DFT results

LDA predicts that monoclinic AlBN2 in Pm, monoclinic (under biaxial strain of +1.5% in the (100) plane, other dimensions fixed) has an E_strain of 6.777 meV/atom and an avg. in-plane stress (+ = tension) of 7.978 GPa.

r²SCAN predicts that orthorhombic GaMn6LaGe5 in Amm2, orthorhombic has a n(La 5d) per atom summed over filled states of 2.6, an occupied La 5d band center relative to the Fermi level of -3.20 eV, a n(La 4f) per atom summed over filled states of 0.2, an occupied La 4f band center relative to the Fermi level of -2.02 eV, a n(Mn 3d) per atom summed over filled states of 5.7 and an occupied Mn 3d band center relative to the Fermi level of -2.81 eV.

r²SCAN gives the (1 1 0) facet of tetragonal GaCuMg4 in I422, tetragonal (terminated by a half layer of Mg, with Mg beneath) a work function of 3.7 eV.

r²SCAN predicts that monoclinic BiYO4 in P21/c, monoclinic has a calculated density of 7.59 g/cc and an atomization energy per atom of 5.13 eV per atom.

r²SCAN gives orthorhombic SnGa4In2 in Cmmm, orthorhombic an ε2^inter(0.5 eV) of 249, an ε2^inter(0.75 eV) of 163, an ε2^inter(1 eV) of 83, an ε2^inter(1.25 eV) of 50, an ε2^inter(1.5 eV) of 38 and an ε2^inter(2 eV) of 19.

r²SCAN gives cubic PdIrSc2 in Fm-3m, cubic an ε2^inter(0.5 eV) of 16, an ε2^inter(0.75 eV) of 26, an ε2^inter(1 eV) of 36, an ε2^inter(1.25 eV) of 27, an ε2^inter(1.5 eV) of 21 and an ε2^inter(2 eV) of 9.7.

r²SCAN with HSE06 band edges predicts that Mg on the Y site (MgY) in rhombohedral YOF (Δμ at the growth limit of lowest defect ΔHf) has a formation energy ΔEf with the Fermi level at the center of the bandgap of 0.64 eV.

r²SCAN with HSE06 band edges gives Sn on the In site (SnIn) in monoclinic InCuSrS3 in P21/m, monoclinic an unpaired-electron count n_unp at a net charge of +1 of 0.00, an unpaired-electron count n_unp at a net charge of 0 of 1 and an unpaired-electron count n_unp at a net charge of -1 of 0.00.

r²SCAN gives tetragonal Ga2V5Ge in I4/mcm, tetragonal a formation energy from the elements of -0.3 eV per atom.

r²SCAN+D3 gives S-As-Te glass (22 at.% As and 14.8 at.% Te, balance S) (remark: a learned potential made the glass) a formation energy of 0.017 eV per atom.

r²SCAN predicts that hexagonal Rh6NbSc in P-6m2, hexagonal has a n(Sc 3d) per atom summed over filled states of 1.8, an occupied Sc 3d band center relative to the Fermi level of -2.64 eV, a n(Nb 4d) per atom summed over filled states of 4.0, an occupied Nb 4d band center relative to the Fermi level of -3.04 eV, a n(Rh 4d) per atom summed over filled states of 8.2 and an occupied Rh 4d band center relative to the Fermi level of -2.84 eV.

r²SCAN+rVV10 predicts that a neutral vacancy on the Hf sublattice (VHf) in monoclinic HfTe3 in P21/m, monoclinic (Hf-rich conditions) has a formation energy before relaxation of 4.94 eV.

r²SCAN+rVV10 gives CsTlSiTe3 in C2/m a formation energy from the elements of -0.6 eV per atom.

r²SCAN gives tetragonal ZnPd8 in I4/mmm, tetragonal an ε2^inter(3 eV) of 9.8 and an ε2^inter(5 eV) of 5.4.

r²SCAN+rVV10 gives monoclinic NbNd2KO6 in C2/m, monoclinic a bulk modulus B0 of 115 GPa.

r²SCAN predicts that monoclinic In3RhMg3 in C2/m, monoclinic has a plasma frequency ωp of 4.46 eV, a vF,rms of 7.08 ×10⁵ m/s, a ρ0λ product of 19.4 ×10⁻¹⁶ Ω m², a minimum plasma energy ħω_p of 3.55 eV, a maximum Drude plasma frequency of 5.13 eV and a product of bulk resistivity and mean free path (ρ0λ) along the optimal axis of 15.2 ×10⁻¹⁶ Ω m².